| compound | symmetry | theory | result |
|---|---|---|---|
| In2Ga5As7 | P1 | r2SCAN meta-GGA | unit cell volume 340.1 Å³; number of formula units Z 1 |
| Ti3VO8 | Cm | GGA-PBEsol | conventional cell volume (24 atoms) 280.8 Å³ |
| open-framework Si (Si24) | - | LAK | volume of the unit cell 524.2 Å³; number of atoms in the cell 24 |
| half-Heusler YNiSb | - | vdW-DF2 | conventional cell volume (Z = 4) 279.6 Å³; volume per atom 23.30 Å³ |
| RbYbO2 | R-3m | r2SCAN meta-GGA | conventional cell volume (hexagonal axes) 197.0 Å³; number of atoms in the cell 12; volume per atom 16.42 Å³ |
| NaTlMgF6 | P42nm | r2SCAN meta-GGA | conventional cell volume 242.6 Å³; number of formula units Z 2 |
| Fe2CoNi | P4/mmm | GGA-PBE | unit-cell volume 45.99 Å³; number of formula units Z 1 |
| CaBiS2Br | C2/m | MACE-MPA-0 (machine-learned potential) | cell volume V 564.2 Å³; number of atoms in the cell 20 |
| RbInGeCl6 | P-1 | r2SCAN meta-GGA | volume of the conventional unit cell (Z = 2) 528.5 Å³; volume per atom 29.36 Å³ |
| rock-salt NbC | Fm-3m | BLYP | unit cell volume 93.52 Å³; number of atoms in the cell 8 |
| Rb2PbO3 | Cmcm | GGA-PBEsol | cell volume V (Z = 4) 483.5 Å³; volume per atom 20.15 Å³ |
| Ta3N | Fddd | r2SCAN meta-GGA | conventional cell volume (Z = 16) 939.5 Å³ |